Calculated properties

Q: What does DFT (r2SCAN) give for MgNbVO6 (P42nm)?
A: The refractive index for light polarized perpendicular to the c axis is 2.675 and the index of refraction for c-polarized light is 2.686.